compound & space group & theory & result \\
\hline
ScHf2AuN & P4/mmm & r2SCAN meta-GGA & V_zz(N) 0.25 ×10²¹ V/m²; N quadrupolar asymmetry parameter η_Q 0.00; magnitude of e²qQ/h at the N site 0.126 MHz; highest-frequency N NQR line 0.094 MHz \\
K2UI2Br4 & C2/m & r2SCAN+U & V_zz(K) -0.32 ×10²¹ V/m²; K quadrupolar asymmetry parameter η_Q 0.71; magnitude of e²qQ/h at the K site 0.473 MHz; highest-frequency K NQR line 0.256 MHz; V_zz(I) 11.7 ×10²¹ V/m²; I quadrupolar asymmetry parameter η_Q 0.14 \\
Au2GeS3 & Cmc21 & r2SCAN+rVV10 & V_zz(Ge) 4.10 ×10²¹ V/m²; Ge quadrupolar asymmetry parameter η_Q 0.39; magnitude of e²qQ/h at the Ge site 19.4 MHz; highest-frequency Ge NQR line 3.20 MHz \\
CsLuMnSe3 & Cmcm & r2SCAN+rVV10 & V_zz(Cs) 6.74 ×10²¹ V/m²; Cs quadrupolar asymmetry parameter η_Q 0.27; magnitude of e²qQ/h at the Cs site 0.559 MHz; highest-frequency Cs NQR line 0.119 MHz; V_zz(Lu) 8.13 ×10²¹ V/m²; Lu quadrupolar asymmetry parameter η_Q 0.35 \\
La2MgFeC & P4/mmm & r2SCAN meta-GGA & V_zz(La) -31.4 ×10²¹ V/m²; La quadrupolar asymmetry parameter η_Q 0.01; magnitude of e²qQ/h at the La site 156 MHz; highest-frequency La NQR line 33.5 MHz; V_zz(Mg) -0.69 ×10²¹ V/m²; Mg quadrupolar asymmetry parameter η_Q 0.00 \\
NaAgPuBr5 & C2/c & r2SCAN+U & V_zz(Na) 0.91 ×10²¹ V/m²; Na quadrupolar asymmetry parameter η_Q 0.60; magnitude of e²qQ/h at the Na site 2.28 MHz; highest-frequency Na NQR line 1.21 MHz; V_zz(Ag) 2.94 ×10²¹ V/m²; Ag quadrupolar asymmetry parameter η_Q 0.60 \\
HfTiZn4 & F-43m & r2SCAN meta-GGA & V_zz(Hf) 0.00 ×10²¹ V/m²; V_zz(Ti) 0.00 ×10²¹ V/m²; V_zz(Zn) 2.63 ×10²¹ V/m²; Zn quadrupolar asymmetry parameter η_Q 0.00; magnitude of e²qQ/h at the Zn site 7.75 MHz; highest-frequency Zn NQR line 2.33 MHz \\
C18H10S2 & P21/c & r2SCAN+rVV10 & V_zz(S) -18.7 ×10²¹ V/m²; S quadrupolar asymmetry parameter η_Q 0.99; magnitude of e²qQ/h at the S site 31.4 MHz; highest-frequency S NQR line 18.1 MHz \\
La5Pb3I & P63/mcm & r2SCAN meta-GGA & V_zz(Pb) 18.2 ×10²¹ V/m²; Pb quadrupolar asymmetry parameter η_Q 0.07; V_zz(I) -6.64 ×10²¹ V/m²; I quadrupolar asymmetry parameter η_Q 0.00; magnitude of e²qQ/h at the I site 110 MHz; highest-frequency I NQR line 33.1 MHz \\
Ba2LaFeO6 & Fm-3m & r2SCAN+U & V_zz(Ba) 0.017 ×10²¹ V/m²; Ba quadrupolar asymmetry parameter η_Q 0.00; magnitude of e²qQ/h at the Ba site 0.097 MHz; highest-frequency Ba NQR line 0.048 MHz; V_zz(La) -0.04 ×10²¹ V/m²; La quadrupolar asymmetry parameter η_Q 0.00 \\
Nb6FeSn & Pm-3 & r2SCAN meta-GGA & V_zz(Nb) 11.9 ×10²¹ V/m²; Nb quadrupolar asymmetry parameter η_Q 0.64; magnitude of e²qQ/h at the Nb site 92.5 MHz; highest-frequency Nb NQR line 14.9 MHz; V_zz(Fe) 0.45 ×10²¹ V/m²; Fe quadrupolar asymmetry parameter η_Q 0.90 \\
LaYb4O(BO3)3 & Cm & r2SCAN meta-GGA & V_zz(La) 10.9 ×10²¹ V/m²; La quadrupolar asymmetry parameter η_Q 0.91; magnitude of e²qQ/h at the La site 54.3 MHz; highest-frequency La NQR line 10.6 MHz \\
Ba2Pd5Sb4 & Fmmm & r2SCAN+rVV10 & V_zz(Ba) 8.18 ×10²¹ V/m²; Ba quadrupolar asymmetry parameter η_Q 0.29; magnitude of e²qQ/h at the Ba site 46.7 MHz; highest-frequency Ba NQR line 23.7 MHz; V_zz(Sb) 10.0 ×10²¹ V/m²; Sb quadrupolar asymmetry parameter η_Q 0.90 \\
Hf2MoZn2 & Cmmm & r2SCAN meta-GGA & V_zz(Hf) 14.3 ×10²¹ V/m²; Hf quadrupolar asymmetry parameter η_Q 0.63; magnitude of e²qQ/h at the Hf site 1164 MHz; highest-frequency Hf NQR line 239 MHz; V_zz(Mo) -2.93 ×10²¹ V/m²; Mo quadrupolar asymmetry parameter η_Q 0.04 \\
KInS2 & R-3m & r2SCAN meta-GGA & V_zz(K) -2.24 ×10²¹ V/m²; K quadrupolar asymmetry parameter η_Q 0.00; magnitude of e²qQ/h at the K site 3.27 MHz; highest-frequency K NQR line 1.64 MHz; V_zz(In) 1.94 ×10²¹ V/m²; In quadrupolar asymmetry parameter η_Q 0.00 \\
PtSn4-type IrSn4 & - & r2SCAN meta-GGA & V_zz(Sn) 12.1 ×10²¹ V/m²; Sn quadrupolar asymmetry parameter η_Q 0.70 \\
BaSi2As2 & P42mc & r2SCAN+rVV10 & V_zz(As) -17.2 ×10²¹ V/m²; As quadrupolar asymmetry parameter η_Q 0.73; magnitude of e²qQ/h at the As site 129 MHz; highest-frequency As NQR line 70.0 MHz \\
Ca2FeAlPO3 & P4/nmm & r2SCAN meta-GGA & V_zz(Fe) 1.16 ×10²¹ V/m²; Fe quadrupolar asymmetry parameter η_Q 0.53; Al quadrupolar asymmetry parameter η_Q 0.07 \\
CaHfO3 & P4mm & r2SCAN meta-GGA & V_zz(Ca) 2.39 ×10²¹ V/m²; Ca quadrupolar asymmetry parameter η_Q 0.00; magnitude of e²qQ/h at the Ca site 2.36 MHz; highest-frequency Ca NQR line 0.506 MHz; V_zz(Hf) 4.79 ×10²¹ V/m²; Hf quadrupolar asymmetry parameter η_Q 0.00 \\
Zr4AuZnC2 & P-6m2 & r2SCAN meta-GGA & V_zz(Zn) -12.0 ×10²¹ V/m²; Zn quadrupolar asymmetry parameter η_Q 0.00; magnitude of e²qQ/h at the Zn site 35.5 MHz; highest-frequency Zn NQR line 10.6 MHz; C quadrupolar asymmetry parameter η_Q 0.00 \\
LaYInAl & P4mm & r2SCAN meta-GGA & V_zz(In) -0.44 ×10²¹ V/m²; In quadrupolar asymmetry parameter η_Q 0.00; magnitude of e²qQ/h at the In site 8.12 MHz; highest-frequency In NQR line 1.35 MHz; V_zz(Al) -0.07 ×10²¹ V/m²; Al quadrupolar asymmetry parameter η_Q 0.00 \\
BaNi2Ga2 & Fddd & r2SCAN meta-GGA & V_zz(Ba) -10.3 ×10²¹ V/m²; Ba quadrupolar asymmetry parameter η_Q 0.92; magnitude of e²qQ/h at the Ba site 58.8 MHz; highest-frequency Ba NQR line 33.3 MHz; V_zz(Ni) 1.04 ×10²¹ V/m²; Ni quadrupolar asymmetry parameter η_Q 0.87 \\
Sc2IrAgGa4 & Amm2 & r2SCAN meta-GGA & V_zz(Ag) 6.28 ×10²¹ V/m²; Ag quadrupolar asymmetry parameter η_Q 0.31 \\
RbTa3O6(SeO3)2 & P-3m1 & r2SCAN meta-GGA & V_zz(Rb) 2.98 ×10²¹ V/m²; Rb quadrupolar asymmetry parameter η_Q 0.00; magnitude of e²qQ/h at the Rb site 9.61 MHz; highest-frequency Rb NQR line 4.81 MHz; V_zz(Se) -33.8 ×10²¹ V/m²; Se quadrupolar asymmetry parameter η_Q 0.00 \\
Y6C2PTe3 & C2/m & r2SCAN meta-GGA & V_zz(C) 0.10 ×10²¹ V/m²; C quadrupolar asymmetry parameter η_Q 0.36; V_zz(P) 0.55 ×10²¹ V/m²; P quadrupolar asymmetry parameter η_Q 0.24 \\
Sc4SbN2S & P-6m2 & r2SCAN meta-GGA & V_zz(Sb) -29.0 ×10²¹ V/m²; Sb quadrupolar asymmetry parameter η_Q 0.00; magnitude of e²qQ/h at the Sb site 381 MHz; highest-frequency Sb NQR line 114 MHz; V_zz(N) 0.09 ×10²¹ V/m²; N quadrupolar asymmetry parameter η_Q 0.00 \\
EuZn2Ge2 & I4/mmm & r2SCAN meta-GGA & V_zz(Eu) 4.18 ×10²¹ V/m²; Eu quadrupolar asymmetry parameter η_Q 0.00; magnitude of e²qQ/h at the Eu site 91.2 MHz; highest-frequency Eu NQR line 27.4 MHz; V_zz(Zn) -2.43 ×10²¹ V/m²; Zn quadrupolar asymmetry parameter η_Q 0.00 \\
RuSbO4 & P21/c & r2SCAN meta-GGA & V_zz(Ru) -12.9 ×10²¹ V/m²; Ru quadrupolar asymmetry parameter η_Q 0.51; magnitude of e²qQ/h at the Ru site 143 MHz; highest-frequency Ru NQR line 41.0 MHz; V_zz(Sb) -8.20 ×10²¹ V/m²; Sb quadrupolar asymmetry parameter η_Q 0.18 \\